Crystal & Symmetry & Functional & Result \\
\hline
monoclinic Li3ScBi2 & C2/m & PET-MAD-S 1.6 (machine-learned potential) & volume of the unit cell (12 atoms) 251.9 Å³ \\
orthorhombic MnNiCl4 & Cmmm & GGA-PBE & volume of the unit cell (12 atoms) 248.9 Å³; volume per atom 20.74 Å³ \\
monoclinic La3Ir2O & C2/c & r²SCAN & volume of the unit cell 571.0 Å³; number of formula units Z 4 \\
PtFe2 & Fm-3m & TM & volume of the unit cell 192.3 Å³; number of atoms in the cell 12 \\
cubic NbOs3 & Pm-3m & r²SCAN & volume of the unit cell 59.61 Å³; number of formula units Z 1 \\
rhombohedral La2PTe & R-3m & GGA-PBE & volume of the unit cell (hexagonal axes, 12 atoms) 368.6 Å³ \\
cubic Ni3Te4 & Fd-3m & GGA-PBE & volume of the unit cell 1236 Å³; number of atoms in the cell 56 \\
rhombohedral AuInSn & R3m & r²SCAN & volume of the unit cell (hexagonal axes, Z = 3) 219.6 Å³ \\
Föppl-structure LiO & - & PET-OMat-S (machine-learned potential) & volume of the unit cell (8 atoms) 66.08 Å³; volume per atom 8.260 Å³ \\
Cd7(SH)S6Cl & P21/m & HSE06+D3 & volume of the unit cell 760.3 Å³; number of atoms in the cell 32 \\
cubic HfPd3 & Pm-3m & GGA-PBEsol & volume of the unit cell (Z = 1) 61.92 Å³; volume per atom 15.48 Å³ \\
tetragonal VSiSb & P4/nmm & r²SCAN+rVV10 & volume of the unit cell (Z = 2) 97.14 Å³ \\